Calculated properties

Task: estimate the DFT (PBE) result for gudmundite (FeSbS).
Answer: conventional cell volume 204.7 Å³, number of atoms in the cell 12 and volume per atom 17.06 Å³

Task: estimate the MACE-MPA-0 (machine-learned potential) result for monoclinic Zr3HfO8 (C2/c).
Answer: conventional cell volume 559.4 Å³ and number of atoms in the cell 48

Q: What does r2SCAN+rVV10 give for monoclinic Si3O4N2H2 (Cc)?
A: The conventional cell volume is 505.6 Å³ and the number of formula units Z is 4.

Q: What does DFT (r2SCAN) give for W5MoNi2 (P-4m2)?
A: The conventional cell volume is 116.4 Å³, the number of atoms in the cell is 8 and the volume per atom is 14.55 Å³.

Task: estimate the DFT (LDA) result for Mg3Bi2 (C2/m).
Answer: conventional cell volume 265.7 Å³ and number of atoms in the cell 10

Q: What does DFT (r2SCAN) give for tetragonal CaCl2F8 (P4/mcc)?
A: The conventional cell volume (22 atoms) is 345.0 Å³ and the volume per atom is 15.68 Å³.

Q: What does DFT (r2SCAN) give for hexagonal perovskite barium nickelate?
A: The conventional cell volume (10 atoms) is 132.1 Å³.

Q: What does hybrid DFT (HSE06) give for rhombohedral ErCsTe2 (R-3m) (remark: not the ground state)?
A: The conventional cell volume (hexagonal axes) is 469.9 Å³ and the number of formula units Z is 3.

Q: What does r2SCAN+rVV10 give for cubic La (lanthanum) (P4132)?
A: The conventional cell volume is 726.0 Å³ and the number of atoms in the cell is 20.

Task: estimate the MACE-MPA-0 (machine-learned potential) result for monoclinic Cd2AuAg7Sb (Cm).
Answer: conventional cell volume 422.2 Å³ and number of atoms in the cell 22

Q: What does hybrid DFT (HSE06) give for Cs4In4As3P (P1)?
A: The conventional cell volume is 424.6 Å³, the number of formula units Z is 1 and the volume per atom is 35.38 Å³.

Q: What does DFT (r2SCAN) give for monoclinic Al3Ag4 (C2/m)?
A: The conventional cell volume is 230.2 Å³ and the number of formula units Z is 2.